Computed values

monoclinic B2Eu3O6 (C2/c, No. 15) by r²SCAN and HSE06 => ε(0) 9.3
rhombohedral K3O6Pt2 (R-3, No. 148) by r2SCAN => shortest Pt–O bond length 2.01 angstrom, shortest K–O bond length 2.65 angstrom